Calculations on ordered In0.25Ga0.75P0.5Sb0.5 in P3m1, No. 156 with PBEsol yield a unit cell volume (8 atoms) of 204.4 Å³. Calculations on NaNd3MnTi3O12 in P1 with r2SCAN+U yield a cell volume of 239.6 Å³ and a number of atoms in the cell of 20. Calculations on LuInSc2Tl4Se8 in C2/m with PBEsol yield a unit cell volume of 828.6 Å³ and a number of formula units Z of 2. With SevenNet-l3i5 (machine-learned potential), we obtain for PuOF in P4/nmm, No. 129 a volume of the unit cell of 90.41 Å³ and a number of formula units Z of 2. Calculations on Zr3S3SeTe2 in P31m, No. 157 with rVV10 yield a unit-cell volume (Z = 1) of 239.3 Å³. With LDA, we obtain for Tl3AsTe3 in R3m, No. 160 a unit-cell volume (hexagonal axes) of 642.9 Å³ and a number of atoms in the cell of 21. Calculations on B2PSb in R3m, No. 160 with r2SCAN+SOC yield a unit cell volume (hexagonal axes) of 356.0 Å³ and a number of formula units Z of 6. Calculations on AgCuNiSn in F-43m with PET-OMat-S (machine-learned potential) yield a unit cell volume of 248.2 Å³, a number of formula units Z of 4 and a volume per atom of 15.51 Å³. With CHGNet 0.3.0 (machine-learned potential), we obtain for wurtzite MgS in P6_3mc, No. 186 a unit cell volume of 92.57 Å³ and a number of formula units Z of 2. Calculations on zinc-blende AlP in F-43m, No. 216 with LAK yield a unit cell volume (Z = 4) of 166.3 Å³ and a volume per atom of 20.79 Å³. Calculations on Cs2PdI5 in P4/mmm, No. 123 with r2SCAN+rVV10 yield a volume of the conventional unit cell of 702.6 Å³ and a number of formula units Z of 2. Calculations on Al2NP in P3m1 with AM05 yield a unit-cell volume of 60.33 Å³ and a number of formula units Z of 1.